[DFT (r2SCAN)] tetragonal Sc₈GeAs₅ (I-4): cell volume (Z = 2) = 550.2 Å³, volume per atom = 19.65 Å³
[revPBE] KNbO3 (Pm-3m): cell volume (5 atoms) = 66.45 Å³
[rigid-ion Morse (force field)] monoclinic ordered Ge₀.₂₅Si₀.₇₅O₂ (P2/m): cell volume = 103.3 Å³, number of atoms in the cell = 12, volume per atom = 8.607 Å³
[MACE-MPA-0 (machine-learned potential)] tetragonal GeSi₃ (P-4m2): cell volume = 84.27 Å³, number of formula units Z = 1, volume per atom = 21.07 Å³
[r2SCAN+rVV10] cubic Bi₁₂BO₂₀ (I23): cell volume = 988.7 Å³, number of atoms in the cell = 66, volume per atom = 14.98 Å³
[DFT (r2SCAN)] orthorhombic TaSi (Cmmm): cell volume (Z = 2) = 62.31 Å³, volume per atom = 15.58 Å³
[DFT-PBEsol] monoclinic K₆S₂HCl (C2): cell volume (Z = 2) = 743.7 Å³
[r2SCAN+D3] Mg(OH)2·H2O (P1): cell volume = 128.8 Å³, number of atoms in the cell = 16
[DFT (r2SCAN)] orthorhombic Sb₂InSn (Cmmm): cell volume (8 atoms) = 228.6 Å³
[RPBE] tetragonal Y₂MnCoPb₂ (P-4m2): cell volume (6 atoms) = 144.8 Å³, volume per atom = 24.13 Å³
[r2SCAN+rVV10] hexagonal Cu₅InSe₄ (P6₃/mmc): cell volume (20 atoms) = 388.8 Å³, volume per atom = 19.44 Å³
[DFT-PBE] rhombohedral LiAsF₆ (R-3): cell volume (hexagonal axes) = 314.6 Å³, number of formula units Z = 3
[DFT (r2SCAN)] rhombohedral Ca₂YbCd₂As₂Se₂ (R-3m): cell volume (hexagonal axes) = 673.4 Å³, number of atoms in the cell = 27
[DFT (r2SCAN)] rhombohedral Mn₂Be₁₂C₇ (R-3): cell volume (hexagonal axes, Z = 3) = 476.9 Å³, volume per atom = 7.570 Å³
[DFT (r2SCAN)] tetragonal HfTiNbPd (P4mm): cell volume (Z = 1) = 70.56 Å³
[DFT (r2SCAN)] trigonal Cd₂OS (P3m1): cell volume (4 atoms) = 81.96 Å³, volume per atom = 20.49 Å³
[PET-OMat-S (machine-learned potential)] rhombohedral K₄CdAsP (R3m): cell volume (hexagonal axes, Z = 3) = 801.6 Å³, volume per atom = 38.17 Å³
[SCAN+rVV10] tetragonal Sr₄PBiS (I4mm): cell volume = 489.3 Å³, number of formula units Z = 2
[PET-OMat-S (machine-learned potential)] scheelite-type YVO4 (I41/a): cell volume (24 atoms) = 292.3 Å³
[MS-B86bl] hexagonal BaHSI (P6₃mc): cell volume = 290.1 Å³, number of formula units Z = 2
[vdW-DF-cx] trigonal BGaAlP₃ (P3m1): cell volume = 104.8 Å³, number of atoms in the cell = 6, volume per atom = 17.47 Å³
[MACE-MPA-0 (machine-learned potential)] orthorhombic HfZr₂Rh₂NiAl₃ (Amm2): cell volume = 299.9 Å³, number of formula units Z = 2
[DFT (r2SCAN)] rhombohedral Pm₂S₃ (R-3c): cell volume (hexagonal axes, Z = 6) = 830.1 Å³
[r2SCAN+D3(BJ)-ATM] monoclinic ZrSe₂I₂ (C2/m): cell volume = 661.2 Å³, number of atoms in the cell = 20, volume per atom = 33.06 Å³